DFT results

Calculations on AgCoCr4Se8 [No. 216] with r2SCAN + SOC yield a spin magnetization of 0.34 T. Calculations on V12FeAl3 [No. 47] with r2SCAN + SOC yield a spin magnetization of 0.12 T. With r2SCAN + SOC, we obtain for ScCrNbO6 [No. 163] a spin magnetization of 0.23 T. With r2SCAN + SOC, we obtain for LaFe9Si4 [I4/mcm] a spin magnetization of 1.34 T.